Compound; Space group; Functional; Result
Ag2ScInS4; I-4; r2SCAN+SOC; "valence-band spin-splitting energy 17 meV; energy separation of the spin-split conduction bands 0.00 meV"
TlSr2NbO6; P2_1/c; r2SCAN+SOC; "valence-band spin-splitting energy 0.00 meV; spin-splitting parameter α of the valence band 0.00 eV Å; energy separation of the spin-split conduction bands 0.00 meV; k-linear conduction-band spin-splitting coefficient 0.00 eV Å"